Formula, Space group, Theory, Formation energy [eV per atom]
rhombohedral Cd3MgS3Se, R3m, DFT-PBEsol, -0.8